Q: What does r2SCAN give for CaLaH5 [I41md]?
A: The volume per atom is 11.9 A^3/atom.

Q: What does r²SCAN + SOC give for hole carriers in Ba6SrZr(BO3)6 [R-3] (remark: The holes are so heavy that they may hop rather than move in bands, which the calculation assumes)?
A: The thermoelectric power at room temperature and a carrier density of 1e+18 cm⁻³ is 758 μV/K, the thermoelectric power at room temperature and a carrier density of 1e+19 cm⁻³ is 560 μV/K, the thermoelectric power at room temperature and a carrier density of 1e+20 cm⁻³ is 360 μV/K and the thermoelectric power at room temperature and a carrier density of 1e+21 cm⁻³ is 155 μV/K.

Task: estimate the r2SCAN result for La8Pd5Pt [I-4].
Answer: 5d orbital population per Pt atom (occupied states) 8.9 and centre of gravity of the occupied Pt 5d states with respect to the Fermi energy -3.78 eV

Task: estimate the HSE06 result for the (010) surface of Ba2Ir2BGe2 [C2/m] (10.7 Å film).
Answer: computed E_gap 0.00 eV

Task: estimate the r2SCAN result for TiP-type HfAs.
Answer: spectral width of the hyperbolic regime 0.00 eV and average imaginary part of the interband relative permittivity (800–2500 nm) 36

Task: estimate the r2SCAN result for the (100) surface of LaAgIn5 [P4/mmm] (ending in LaAgIn2 over 3 In and, on the other side, ending in 3 In over LaAgIn2).
Answer: mean surface energy γ 0.67 J/m^2 and tensile surface stress averaged over both faces and all in-plane directions 1.5 N/m

Task: estimate the r²SCAN+rVV10 result for ZrBi2 [I4/mcm].
Answer: bulk modulus 82 GPa

Q: What does r²SCAN+rVV10 give for monolayer WTeS stacked on monolayer MoS2?
A: The interlayer binding energy per unit area is 17.79 meV Å⁻², the vertical distance between the layers is 3.377 angstrom and the potential step due to the interface dipole is -0.002 eV.

Task: estimate the r2SCAN result for NdGaO3 [Pnma].
Answer: ΔE(VB1–VB2) 0.00 eV

Q: What does r²SCAN+rVV10 give for La3BiNTe [P21/m]?
A: The computed E_gap is 0.00 eV.

Q: What does r²SCAN+U give for ZnVP2O7 [P-1]?
A: The avg. Bader vol. (Zn) is 10.3 Å^3, the avg. Bader vol. (V) is 10.7 Å^3, the avg. Bader vol. (P) is 2.7 Å^3 and the avg. Bader vol. (O) is 13.7 Å^3.

Q: What does r2SCAN give for InGe3N5 [Pm]?
A: The crystallographic density Dx is 5.65 g/cm3, the formation energy ΔEcp relative to the most competing phases is 48 meV atom⁻¹ and the cohesion energy is 4.32 eV per atom.

Task: estimate the r2SCAN result for K2BaCu(NO2)6 [Fmmm].
Answer: effective valence band density of states (300 K) 6.2e+20 cm⁻³, E(VB) − E(VB−1) in the spin channel of the valence-band maximum 1.09 eV and energy separation between the spin-up and spin-down valence-band maxima 0.27 eV

Q: What does HSE06 give for Zn2GeSiAs4 [I-4]?
A: The volume per atom is 22.2 A^3/atom.

Task: estimate the HSE06 result for CsReO4 [Pnma].
Answer: computed E_gap 6.02 eV

Task: estimate the r2SCAN result for V3Mn2Ga2 [R-3m].
Answer: 4p orbital population per Ga atom (occupied states) 2.7 and centre of gravity of the occupied Ga 4p states with respect to the Fermi energy -3.41 eV

Task: estimate the r2SCAN result for MnIr2Pt [P4/mmm].
Answer: CIELAB lightness 84, a* value 2, yellowness (b*) -1 and chroma in the CIE L*a*b* colour space 2

Q: What does r²SCAN+rVV10 give for C12H20N2O2S [P21]?
A: The ΔE_hull is 127 meV atom⁻¹, the cohesion energy is 4.49 eV per atom and the crystallographic density Dx is 1.27 g/cm3.

Q: What does r2SCAN give for CdBe2Se3 [Fdd2]?
A: The electron DOS effective mass is 0.23 mₑ, the effective DOS Nc (T = 300 K) is 2.8e+18 cm⁻³, the energy separation to the next conduction band is 0.07 eV, the effective hole mass is 0.73 mₑ, the density of states effective mass of holes is 1.1 mₑ and the effective valence band density of states (300 K) is 2.9e+19 cm⁻³.

Q: What does r²SCAN+rVV10 give for C12H10Cl2N6S2Zn [C2/c]?
A: The electric field gradient (EFG) Vzz at zinc nuclei is 1.49 ×10²¹ V/m², the asymmetry parameter η of the Zn EFG tensor is 0.70, the unsigned quadrupole coupling constant (QCC) of Zn is 4.41 MHz, the highest pure quadrupole resonance frequency of zinc is 1.23 MHz, the electric field gradient (EFG) Vzz at sulfur nuclei is 20.0 ×10²¹ V/m² and the asymmetry parameter η of the S EFG tensor is 0.04.

Q: What does r²SCAN shifted to the HSE06 gap + SOC give for Tl2Mg3Cl8 [C2/m]?
A: The long-wavelength limit of the optical refractive index n∞ is 1.79, the high-frequency dielectric constant ε∞ is 3.20, the refractive index at 589 nm is 1.83, the static electronic birefringence is 0.061, the Δn(589 nm) is 0.068 and the νd is 30.

Q: What does r2SCAN give for TiCoNiPt [Pmmm]?
A: The R(450 nm) is 67 %, the R(550 nm) is 68 %, the R(633 nm) is 67 % and the R(650 nm) is 67 %.

Task: estimate the r²SCAN+rVV10 result for Ta9NbSeS3 [P4mm].
Answer: Ta 5d projected DOS at the Fermi level (states/eV per Ta atom) 0.55, Nb 4d projected DOS at the Fermi level (states/eV per Nb atom) 0.70, Se 4p projected DOS at the Fermi level (states/eV per Se atom) 0.10 and S 3p projected DOS at the Fermi level (states/eV per S atom) 0.093

Task: estimate the r²SCAN+rVV10 shifted to the HSE06 gap result for MnAs2S4 [C2/m].
Answer: long-wavelength limit of the optical refractive index n∞ 3.07, high-frequency dielectric constant ε∞ 9.44, refractive index at 589 nm 3.49, static electronic birefringence 0.445, Δn(589 nm) 0.399 and optical absorption edge at 1 μm⁻¹ (direct transitions only) 1.82 eV

Q: What does r2SCAN give for Ti2RhPd [I4/mmm]?
A: The CIELAB lightness is 76, the a* value is 4, the yellowness (b*) is 1 and the chroma in the CIE L*a*b* colour space is 4.

Task: estimate the r²SCAN+rVV10 with HSE06 band edges result for an aluminum-on-magnesium substitution in MgHg2Se3 [Imm2] (in the growth that favours it most).
Answer: defect formation energy at the valence band maximum (q = +1) -0.97 eV and defect formation energy at the valence band maximum (q = 0) -0.01 eV

Q: What does r2SCAN give for Ba2Pt3Zn [Pmm2]?
A: The plasma frequency ωp is 3.30 eV, the root mean square (RMS) electron velocity on the Fermi surface is 5.13 ×10⁵ m/s, the ρλ is 26.5 ×10⁻¹⁶ Ω m², the smallest principal plasma frequency is 2.58 eV, the maximum plasma frequency is 4.00 eV and the ρλ product along the best axis is 18.3 ×10⁻¹⁶ Ω m².

Task: estimate the r²SCAN+rVV10 result for CaLa2ScTe4 [P2/m].
Answer: density of states at the Fermi level with spin-orbit coupling 0.59 per eV per atom

Q: What does r2SCAN give for stannite-type Cu2ZnSiSe4?
A: The electron Fröhlich coupling constant is 0.200, the Eb (electron polaron) is 6.0 meV, the electron polaron mass is 0.13 mₑ, the Fröhlich coupling constant α for holes is 0.436, the binding energy E_pol of a hole polaron is 13 meV and the h⁺ polaron eff. mass is 0.68 mₑ.

Q: What does r2SCAN give for PtNi4 [I4/m] (-1.5% uniaxial strain along [110])?
A: The net magnetization is 0.70 Bohr magnetons per atom.

Q: What does rev-vdW-DF2 give for HfZrPt2Ga4 [Amm2] (remark: doubtful: it includes the strain energy of another functional's geometry)?
A: The mixing enthalpy with respect to Cmcm ZrPtGa2 and Cmcm HfPtGa2 is -0.143 meV atom⁻¹.

Q: What does r2SCAN give for the (100) surface of CuAl2PN4 [Pnma]?
A: The surface energy per unit area is 1.86 J/m^2.